Simulation summary

r2SCAN with HSE06 band edges predicts that antimony-site carbon in SrMgSbF in No. 129 has an emission FWHM at 300 K for hole capture in charge state -1 of 0.38 eV.
r2SCAN with HSE06 band edges predicts that a native indium interstitial in 3R-silver indium oxide (remark: further charges may be stable) has a FWHM at 300 K of the luminescence from electron capture by a centre of charge +2 of 0.28 eV.
r2SCAN with HSE06 band edges gives magnesium-site lithium in magnesium tin nitride in No. 33 (remark: further charges may be stable) a FWHM at 300 K of the luminescence from electron capture by a centre of charge 0 of 0.44 eV.
r2SCAN+rVV10 with HSE06 band edges predicts that F on Se's site in antifluorite Na2Se in Fm-3m has an emission FWHM at 300 K for hole capture in charge state 0 of 0.44 eV.
r2SCAN+rVV10 with HSE06 band edges predicts that molybdenum-site cobalt in 2H-molybdenum(IV) sulfide has a FWHM at 300 K of the luminescence from electron capture by a centre of charge 0 of 0.19 eV.
r2SCAN with HSE06 band edges gives germanium-site antimony in LiHo₃Ge₂O₈F₂ in No. 15 an emission FWHM at 300 K for hole capture in charge state -1 of 0.75 eV.
r2SCAN+rVV10 with HSE06 band edges gives Sb on Te's site in rock-salt BaTe in Fm-3m a FWHM at 300 K of the luminescence from electron capture by a centre of charge 0 of 0.29 eV.
r2SCAN with HSE06 band edges gives an oxygen-site vacancy in ordered Cd₀.₅Zn₀.₅O in No. 33 (4a (0.06, 0.61, 0.36)) (remark: further charges may be stable) an emission FWHM at 300 K for hole capture in charge state 0 of 0.40 eV.
r2SCAN with HSE06 band edges predicts that an oxygen-site vacancy in GdFeO3-type BiRhO₃ (8d site (0.19, 0.54, 0.67)) has an emission FWHM at 300 K for hole capture in charge state -1 of 0.26 eV.
r2SCAN+rVV10 with HSE06 band edges predicts that a carbon-site vacancy in CH₁₀AlFN₂O₆P₂ in No. 63 (remark: further charges may be stable) has a FWHM at 300 K of the luminescence from electron capture by a centre of charge +2 of 0.99 eV.
r2SCAN with HSE06 band edges predicts that a native nitrogen interstitial in LiBeN in No. 14 has an emission FWHM at 300 K for hole capture in charge state -1 of 0.65 eV.
r2SCAN+rVV10 with HSE06 band edges predicts that tungsten-site chromium in 2H-tungsten diselenide has an emission FWHM at 300 K for hole capture in charge state -1 of 0.21 eV.
r2SCAN with HSE06 band edges predicts that Ca vacancy in Ca3Si8P14 in P21/c (site 4e at 0.33 0.15 0.83) (remark: further charges may be stable) has a FWHM at 300 K of the luminescence from electron capture by a centre of charge -1 of 0.20 eV.
r2SCAN with HSE06 band edges gives a hydrogen interstitial in Ba₃SrZn₂W₂O₁₂ in No. 160 (remark: further charges may be stable) an emission FWHM at 300 K for hole capture in charge state 0 of 0.67 eV.
r2SCAN with HSE06 band edges predicts that a silicon-site vacancy in BaCa₂MgSi₂O₈ in No. 147 has an emission FWHM at 300 K for hole capture in charge state -4 of 0.62 eV.
r2SCAN+rVV10 with HSE06 band edges predicts that a gallium-on-zinc antisite defect in defect chalcopyrite zinc gallium telluride in No. 82 has an emission FWHM at 300 K for hole capture in charge state -1 of 0.32 eV.
DD-RSH-CAM gives an oxygen-site vacancy in perovskite barium tin oxide (remark: further charges may be stable) an emission FWHM at 300 K for hole capture in charge state +1 of 0.58 eV.
HSE gives a ruthenium interstitial in tungstenite (tungsten disulphide) in No. 194 a FWHM at 300 K of the luminescence from electron capture by a centre of charge +1 of 0.21 eV.
r2SCAN with HSE06 band edges gives oxygen-site nitrogen in Hf₃SnO₈ in No. 3 (2e (0.23, 0.92, 0.33)) a FWHM at 300 K of the luminescence from electron capture by a centre of charge 0 of 0.67 eV.
r2SCAN with HSE06 band edges predicts that hafnium-site phosphorus in baddeleyite-type hafnium dioxide has a FWHM at 300 K of the luminescence from electron capture by a centre of charge 0 of 0.85 eV.
r2SCAN with HSE06 band edges gives P on Si's site in Bi2Si2O7 in C2/m (remark: further charges may be stable) an emission FWHM at 300 K for hole capture in charge state 0 of 0.77 eV.
r2SCAN with HSE06 band edges gives indium-site nickel in ordered In₀.₁₂₅Al₀.₈₇₅N in No. 8 an emission FWHM at 300 K for hole capture in charge state -1 of 0.50 eV.
r2SCAN with HSE06 band edges predicts that lanthanum-site magnesium in Ca₂LaNbO₆ in No. 7 has a FWHM at 300 K of the luminescence from electron capture by a centre of charge 0 of 0.74 eV.
r2SCAN with HSE06 band edges predicts that oxygen-site nitrogen in KNaLaNbO₅ in No. 129 (on the 2c site with fractional coordinates (0.25, 0.25, 0.97)) has a FWHM at 300 K of the luminescence from electron capture by a centre of charge 0 of 0.70 eV.
HSE predicts that oxygen-site chlorine in wolframite indium niobate (Wyckoff site 4g, x = 0.24, y = 0.12, z = 0.6) has an emission FWHM at 300 K for hole capture in charge state 0 of 0.66 eV.
r2SCAN with HSE06 band edges predicts that Mo on As's site in SrAgAsO4 in Cmcm (remark: further charges may be stable) has an emission FWHM at 300 K for hole capture in charge state 0 of 0.62 eV.
DD-RSH-CAM gives tellurium-site fluorine in alpha-molybdenum ditelluride a FWHM at 300 K of the luminescence from electron capture by a centre of charge +1 of 0.28 eV.
r2SCAN with HSE06 band edges gives a boron-site vacancy in lead tetraborate in No. 31 (Wyckoff position 4b at (0.25, 0.82, 0.97)) (remark: further charges may be stable) a FWHM at 300 K of the luminescence from electron capture by a centre of charge -2 of 0.75 eV.
r2SCAN with HSE06 band edges gives phosphorus-site nitrogen in RuP₃ in No. 2 (2i site at (0.16, 0.78, 0.34)) an emission FWHM at 300 K for hole capture in charge state -1 of 0.26 eV.
r2SCAN with HSE06 band edges gives fluorine-site oxygen in cesium tetrafluoroantimonate(III) in No. 55 (4h position, fractional coordinates 0.16, 0.1, 0.5) a FWHM at 300 K of the luminescence from electron capture by a centre of charge 0 of 0.73 eV.
r2SCAN with HSE06 band edges predicts that magnesium-site lithium in YMgInS₄ in No. 74 has a FWHM at 300 K of the luminescence from electron capture by a centre of charge 0 of 0.45 eV.
r2SCAN with HSE06 band edges predicts that F on O's site in SrAu2O4 in I41/a (remark: further charges may be stable) has an emission FWHM at 300 K for hole capture in charge state 0 of 0.48 eV.